Simulation summary

Al$_{2}$AuPd$_{8}$ (space group Immm)
functional: DFT-r2SCAN
imaginary dielectric function ε$_{2}$ (interband only) at 0.5 eV: 74
imaginary dielectric function ε$_{2}$ (interband only) at 0.75 eV: 61
imaginary dielectric function ε$_{2}$ (interband only) at 1 eV: 42
imaginary dielectric function ε$_{2}$ (interband only) at 1.25 eV: 33
imaginary dielectric function ε$_{2}$ (interband only) at 1.5 eV: 27
imaginary dielectric function ε$_{2}$ (interband only) at 2 eV: 20

AuGe4Te5 (space group I4/mmm)
functional: r2SCAN+rVV10
imaginary dielectric function ε$_{2}$ (interband only) at 3 eV: 11
imaginary dielectric function ε$_{2}$ (interband only) at 5 eV: 2.2

Ga$_{2}$Au$_{2}$AgMgY$_{3}$ (space group Amm2)
functional: DFT-r2SCAN
imaginary dielectric function ε$_{2}$ (interband only) at 0.5 eV: 35
imaginary dielectric function ε$_{2}$ (interband only) at 0.75 eV: 30
imaginary dielectric function ε$_{2}$ (interband only) at 1 eV: 36
imaginary dielectric function ε$_{2}$ (interband only) at 1.25 eV: 35
imaginary dielectric function ε$_{2}$ (interband only) at 1.5 eV: 28
imaginary dielectric function ε$_{2}$ (interband only) at 2 eV: 18

Zn$_{7}$Ag$_{5}$Y (space group Imm2)
functional: DFT-r2SCAN
imaginary dielectric function ε$_{2}$ (interband only) at 0.5 eV: 194
imaginary dielectric function ε$_{2}$ (interband only) at 0.75 eV: 92
imaginary dielectric function ε$_{2}$ (interband only) at 1 eV: 43
imaginary dielectric function ε$_{2}$ (interband only) at 1.25 eV: 25
imaginary dielectric function ε$_{2}$ (interband only) at 1.5 eV: 15
imaginary dielectric function ε$_{2}$ (interband only) at 2 eV: 8.6

Al$_{2}$MgLa$_{2}$ (space group P4/mbm)
functional: DFT-r2SCAN
imaginary dielectric function ε$_{2}$ (interband only) at 0.5 eV: 65
imaginary dielectric function ε$_{2}$ (interband only) at 0.75 eV: 40
imaginary dielectric function ε$_{2}$ (interband only) at 1 eV: 30
imaginary dielectric function ε$_{2}$ (interband only) at 1.25 eV: 26
imaginary dielectric function ε$_{2}$ (interband only) at 1.5 eV: 23
imaginary dielectric function ε$_{2}$ (interband only) at 2 eV: 19

Sn$_{4}$CuS$_{8}$ (space group F$\bar{4}$3m)
functional: DFT-r2SCAN
imaginary dielectric function ε$_{2}$ (interband only) at 0.5 eV: 0.74
imaginary dielectric function ε$_{2}$ (interband only) at 0.75 eV: 0.71
imaginary dielectric function ε$_{2}$ (interband only) at 1 eV: 0.04
imaginary dielectric function ε$_{2}$ (interband only) at 1.25 eV: 0.01
imaginary dielectric function ε$_{2}$ (interband only) at 1.5 eV: 0.85
imaginary dielectric function ε$_{2}$ (interband only) at 2 eV: 2.5

Pt$_{4}$Pd$_{4}$Ta (space group I4/mmm)
functional: DFT-r2SCAN
imaginary dielectric function ε$_{2}$ (interband only) at 3 eV: 22
imaginary dielectric function ε$_{2}$ (interband only) at 5 eV: 6.1

PtY$_{4}$Te$_{2}$S (space group P2/m)
functional: r2SCAN+rVV10
imaginary dielectric function ε$_{2}$ (interband only) at 0.5 eV: 41
imaginary dielectric function ε$_{2}$ (interband only) at 0.75 eV: 28
imaginary dielectric function ε$_{2}$ (interband only) at 1 eV: 14
imaginary dielectric function ε$_{2}$ (interband only) at 1.25 eV: 8.6
imaginary dielectric function ε$_{2}$ (interband only) at 1.5 eV: 5.3
imaginary dielectric function ε$_{2}$ (interband only) at 2 eV: 4.7

InTe$_{5}$ (space group Cm)
functional: r2SCAN+rVV10
imaginary dielectric function ε$_{2}$ (interband only) at 0.5 eV: 40
imaginary dielectric function ε$_{2}$ (interband only) at 0.75 eV: 36
imaginary dielectric function ε$_{2}$ (interband only) at 1 eV: 73
imaginary dielectric function ε$_{2}$ (interband only) at 1.25 eV: 67
imaginary dielectric function ε$_{2}$ (interband only) at 1.5 eV: 47
imaginary dielectric function ε$_{2}$ (interband only) at 2 eV: 26

ZrSc$_{5}$N$_{4}$ (space group C2/m)
functional: DFT-r2SCAN
imaginary dielectric function ε$_{2}$ (interband only) at 3 eV: 5.2
imaginary dielectric function ε$_{2}$ (interband only) at 5 eV: 6.1

Al$_{2}$IrLa (space group R$\bar{3}$m)
functional: DFT-r2SCAN
imaginary dielectric function ε$_{2}$ (interband only) at 3 eV: 6.6
imaginary dielectric function ε$_{2}$ (interband only) at 5 eV: 7.6

Ag$_{2}$Cu$_{9}$Y (space group R$\bar{3}$m)
functional: DFT-r2SCAN
imaginary dielectric function ε$_{2}$ (interband only) at 0.5 eV: 132
imaginary dielectric function ε$_{2}$ (interband only) at 0.75 eV: 73
imaginary dielectric function ε$_{2}$ (interband only) at 1 eV: 44
imaginary dielectric function ε$_{2}$ (interband only) at 1.25 eV: 28
imaginary dielectric function ε$_{2}$ (interband only) at 1.5 eV: 21
imaginary dielectric function ε$_{2}$ (interband only) at 2 eV: 12